Calculated properties

When fluorite CdF2 (space group Fm-3m, no. 225) is calculated with DFT-LDA, the cell volume V is 150.2 Å³ and the number of atoms in the cell is 12.
When cubic LiHfPtAl (space group F-43m, no. 216) is calculated with HSEsol, the cell volume V (16 atoms) is 243.8 Å³.